Bf-TiB / PBEsol, quasi-harmonic to first order, at constant pressure / constant-pressure heat capacity at 300 K calculated with PBEsol 36.2 J/(mol K)